## tristrontium dinitride [R-3]
r²SCAN results
K/G: 1.95
speed of longitudinal sound waves: 4.43 km s⁻¹
shear wave velocity: 2.45 km s⁻¹
mean acoustic wave velocity: 2.73 km s⁻¹
Debye temperature θ_D: 282 K
κ_min: 0.63 W/(m K)

## CrMn3Ga2C2 [P3m1]
r²SCAN results
remark: metallic, and in good metals electrons carry most of the heat
K/G: 1.49
speed of longitudinal sound waves: 6.22 km s⁻¹
shear wave velocity: 3.70 km s⁻¹
mean acoustic wave velocity: 4.09 km s⁻¹
Debye temperature θ_D: 541 K
κ_min: 1.5 W/(m K)

## Hf2TiNi4As4 [Pm]
r²SCAN results
remark: metallic, and in good metals electrons carry most of the heat
K/G: 2.14
speed of longitudinal sound waves: 5.15 km s⁻¹
shear wave velocity: 2.76 km s⁻¹
mean acoustic wave velocity: 3.08 km s⁻¹
Debye temperature θ_D: 369 K
κ_min: 0.96 W/(m K)

## Cr4ZnGaN2 [P-6m2]
r²SCAN results
remark: metallic, and in good metals electrons carry most of the heat
K/G: 1.33
speed of longitudinal sound waves: 6.55 km s⁻¹
shear wave velocity: 4.01 km s⁻¹
mean acoustic wave velocity: 4.43 km s⁻¹
Debye temperature θ_D: 582 K
κ_min: 1.6 W/(m K)

## Y6AgAl2 [Immm]
r²SCAN results
remark: metallic, and in good metals electrons carry most of the heat
K/G: 1.76
speed of longitudinal sound waves: 4.46 km s⁻¹
shear wave velocity: 2.53 km s⁻¹
mean acoustic wave velocity: 2.82 km s⁻¹
Debye temperature θ_D: 276 K
κ_min: 0.58 W/(m K)

## Ca8Mg2Pd [C2/m]
r²SCAN results
remark: metallic, and in good metals electrons carry most of the heat
K/G: 2.31
speed of longitudinal sound waves: 4.19 km s⁻¹
shear wave velocity: 2.19 km s⁻¹
mean acoustic wave velocity: 2.45 km s⁻¹
Debye temperature θ_D: 224 K
κ_min: 0.45 W/(m K)

## SrCoGe3 [I4mm]
r²SCAN results
remark: metallic, and in good metals electrons carry most of the heat
K/G: 1.94
speed of longitudinal sound waves: 4.78 km s⁻¹
shear wave velocity: 2.64 km s⁻¹
mean acoustic wave velocity: 2.94 km s⁻¹
Debye temperature θ_D: 330 K
κ_min: 0.79 W/(m K)

## La5InSe8 [I-4]
r2SCAN+rVV10 results
K/G: 2.08
speed of longitudinal sound waves: 4.02 km s⁻¹
shear wave velocity: 2.18 km s⁻¹
mean acoustic wave velocity: 2.43 km s⁻¹
Debye temperature θ_D: 241 K
κ_min: 0.52 W/(m K)

## CaTi4Te8 [R-3m]
r2SCAN+rVV10 results
remark: metallic, and in good metals electrons carry most of the heat
K/G: 1.63
speed of longitudinal sound waves: 3.26 km s⁻¹
shear wave velocity: 1.89 km s⁻¹
mean acoustic wave velocity: 2.10 km s⁻¹
Debye temperature θ_D: 202 K
κ_min: 0.41 W/(m K)

## zinc diselenite [C2/c]
r²SCAN results
K/G: 1.98
speed of longitudinal sound waves: 4.29 km s⁻¹
shear wave velocity: 2.36 km s⁻¹
mean acoustic wave velocity: 2.63 km s⁻¹
Debye temperature θ_D: 330 K
κ_min: 0.89 W/(m K)

## AgSbSe [Pnma]
r2SCAN+rVV10 results
K/G: 5.51
speed of longitudinal sound waves: 3.13 km s⁻¹
shear wave velocity: 1.19 km s⁻¹
mean acoustic wave velocity: 1.36 km s⁻¹
Debye temperature θ_D: 131 K
κ_min: 0.33 W/(m K)

## Ti8In4BN3 [P-3m1]
r²SCAN results
remark: metallic, and in good metals electrons carry most of the heat
K/G: 1.53
speed of longitudinal sound waves: 6.39 km s⁻¹
shear wave velocity: 3.78 km s⁻¹
mean acoustic wave velocity: 4.18 km s⁻¹
Debye temperature θ_D: 507 K
κ_min: 1.3 W/(m K)

## Sr4CaYCu4Ga2O14 [C2]
r²SCAN results
remark: metallic, and in good metals electrons carry most of the heat
K/G: 2.00
speed of longitudinal sound waves: 6.20 km s⁻¹
shear wave velocity: 3.40 km s⁻¹
mean acoustic wave velocity: 3.79 km s⁻¹
Debye temperature θ_D: 482 K
κ_min: 1.3 W/(m K)

## Mg14GaBi [Amm2]
r²SCAN results
remark: metallic, and in good metals electrons carry most of the heat
K/G: 2.33
speed of longitudinal sound waves: 4.78 km s⁻¹
shear wave velocity: 2.50 km s⁻¹
mean acoustic wave velocity: 2.80 km s⁻¹
Debye temperature θ_D: 294 K
κ_min: 0.68 W/(m K)

## La3Co2Si3 [P21/m]
r²SCAN results
remark: metallic, and in good metals electrons carry most of the heat
K/G: 1.83
speed of longitudinal sound waves: 4.03 km s⁻¹
shear wave velocity: 2.27 km s⁻¹
mean acoustic wave velocity: 2.52 km s⁻¹
Debye temperature θ_D: 271 K
κ_min: 0.62 W/(m K)

## Ca2Cu3AgP4 [P-4m2]
r²SCAN results
remark: metallic, and in good metals electrons carry most of the heat
K/G: 2.86
speed of longitudinal sound waves: 5.28 km s⁻¹
shear wave velocity: 2.58 km s⁻¹
mean acoustic wave velocity: 2.90 km s⁻¹
Debye temperature θ_D: 338 K
κ_min: 0.89 W/(m K)

## Y2PtZn16 [R3m]
r²SCAN results
remark: metallic, and in good metals electrons carry most of the heat
K/G: 1.94
speed of longitudinal sound waves: 4.60 km s⁻¹
shear wave velocity: 2.54 km s⁻¹
mean acoustic wave velocity: 2.83 km s⁻¹
Debye temperature θ_D: 338 K
κ_min: 0.87 W/(m K)

## Zr(AsO4)F [C2/m]
r²SCAN results
K/G: 2.26
speed of longitudinal sound waves: 6.54 km s⁻¹
shear wave velocity: 3.45 km s⁻¹
mean acoustic wave velocity: 3.86 km s⁻¹
Debye temperature θ_D: 489 K
κ_min: 1.4 W/(m K)

## Ca2Pd3ZnAl4 [P-4m2]
r²SCAN results
remark: metallic, and in good metals electrons carry most of the heat
K/G: 4.60
speed of longitudinal sound waves: 4.72 km s⁻¹
shear wave velocity: 1.94 km s⁻¹
mean acoustic wave velocity: 2.19 km s⁻¹
Debye temperature θ_D: 245 K
κ_min: 0.67 W/(m K)

## BaAg2SnSb2 [P-3m1]
r2SCAN+rVV10 results
remark: metallic, and in good metals electrons carry most of the heat
K/G: 2.28
speed of longitudinal sound waves: 3.30 km s⁻¹
shear wave velocity: 1.73 km s⁻¹
mean acoustic wave velocity: 1.94 km s⁻¹
Debye temperature θ_D: 191 K
κ_min: 0.41 W/(m K)

## Cu2In2Te3S [C2]
r2SCAN+rVV10 results
K/G: 2.50
speed of longitudinal sound waves: 3.86 km s⁻¹
shear wave velocity: 1.97 km s⁻¹
mean acoustic wave velocity: 2.21 km s⁻¹
Debye temperature θ_D: 219 K
κ_min: 0.48 W/(m K)

## Ni5AuAl6 [Cmmm]
r²SCAN results
remark: metallic, and in good metals electrons carry most of the heat
K/G: 2.51
speed of longitudinal sound waves: 5.99 km s⁻¹
shear wave velocity: 3.06 km s⁻¹
mean acoustic wave velocity: 3.43 km s⁻¹
Debye temperature θ_D: 440 K
κ_min: 1.3 W/(m K)

## Mg2ZnMnO4 [I-42m]
r2SCAN+U results
K/G: 3.11
speed of longitudinal sound waves: 6.84 km s⁻¹
shear wave velocity: 3.24 km s⁻¹
mean acoustic wave velocity: 3.65 km s⁻¹
Debye temperature θ_D: 472 K
κ_min: 1.4 W/(m K)

## CrRh4ZnGa2 [P4/mmm]
r²SCAN results
remark: metallic, and in good metals electrons carry most of the heat
K/G: 2.34
speed of longitudinal sound waves: 5.63 km s⁻¹
shear wave velocity: 2.94 km s⁻¹
mean acoustic wave velocity: 3.28 km s⁻¹
Debye temperature θ_D: 411 K
κ_min: 1.1 W/(m K)